First-principles data

| Formula | Symmetry | Theory | Result |
|---|---|---|---|
| BiInNa2I6 | #146 | r2SCAN meta-GGA | unit cell volume (hexagonal axes, Z = 3) 1260 Å³; volume per atom 42.01 Å³ |
| CoNi<sub>3</sub>In<sub>12</sub> | Amm2 | PET-OMat-S (machine-learned potential) | unit cell volume 690.5 Å³; number of atoms in the cell 32 |
| Mn2PtPdNi2 | P4/mmm | DFT-LDA | unit cell volume (Z = 1) 74.14 Å³; volume per atom 12.36 Å³ |
| RbNaZnS<sub>2</sub> | C2/c | HSE06 hybrid DFT | unit cell volume (20 atoms) 515.1 Å³; volume per atom 25.75 Å³ |
| Ni<sub>7</sub>Mn<sub>8</sub>O<sub>24</sub> | P-3 | HSE06 hybrid DFT | unit cell volume (39 atoms) 365.8 Å³ |
| ordered InAs<sub>0.5</sub>Sb<sub>0.5</sub> | Pmc2<sub>1</sub> | PET-OMat-S (machine-learned potential) | unit cell volume 264.3 Å³; number of atoms in the cell 8 |
| CuScSi<sub>2</sub>O<sub>6</sub> | C2/c | MACE-MPA-0 (machine-learned potential) | unit cell volume 591.5 Å³; number of formula units Z 4 |
| LuMg<sub>3</sub>N<sub>3</sub> | R-3 | r2SCAN meta-GGA | unit cell volume (hexagonal axes, Z = 6) 541.4 Å³; volume per atom 12.89 Å³ |
| In<sub>2</sub>AlAs<sub>2</sub>Bi | Cm | r2SCAN+D3(BJ) | unit cell volume 346.5 Å³; number of atoms in the cell 12; volume per atom 28.88 Å³ |
| LuEu<sub>4</sub>Hg<sub>24</sub> | I-43m | PBE+U | unit cell volume 1564 Å³; number of formula units Z 2; volume per atom 26.96 Å³ |
| 1T-ZrSe2 | P-3m1 | r2SCAN+rVV10 | unit cell volume (Z = 1) 76.86 Å³; volume per atom 25.62 Å³ |
| neptunium monophosphide | P-6m2 | r2SCAN-L | unit cell volume 46.52 Å³; number of formula units Z 1 |
| ZrTiSi<sub>2</sub> | Pmn2<sub>1</sub> | PET-OMat-S (machine-learned potential) | unit cell volume 131.0 Å³; number of formula units Z 2 |
| Nb<sub>3</sub>W<sub>3</sub>C<sub>2</sub>N<sub>4</sub> | Cm | DFT (PBE) | unit cell volume 252.9 Å³; number of formula units Z 2 |
| AlPd<sub>3</sub> | R-3m | r2SCAN meta-GGA | unit cell volume (hexagonal axes, Z = 3) 174.1 Å³ |
| Cs2RbGaBr4 | Imma | r2SCAN+rVV10 | unit cell volume (32 atoms) 1299 Å³; volume per atom 40.58 Å³ |